Calculated properties

wurtzite GaN by GGA-PBEsol -> unit cell volume (Z = 2) 45.44 Å³, volume per atom 11.36 Å³
Mg₂Rh intermetallic (Cmcm) by r²SCAN -> unit cell volume 195.5 Å³, number of atoms in the cell 12
B1 HfC by r2SCAN, at 300 K with vibrations -> unit cell volume 100.7 Å³, number of atoms in the cell 8
lithium aluminum molybdenum oxide (Li₂AlMoO₄) (P2/c) by r2SCAN+U -> unit cell volume (16 atoms) 146.2 Å³
CsRbMgSe2 (P-4m2) by r²SCAN -> unit cell volume (5 atoms) 177.4 Å³
ZrTi₂Ru intermetallic (P4/mmm) by rev-vdW-DF2 -> unit cell volume 67.65 Å³, number of atoms in the cell 4, volume per atom 16.91 Å³
tantalum arsenide (Ta₅As₄) (I4/m) by r²SCAN -> unit cell volume 333.4 Å³, number of formula units Z 2, volume per atom 18.52 Å³
MgLi₂SiS₄ (I-42m) by GGA-PBEsol -> unit cell volume 315.4 Å³, number of formula units Z 2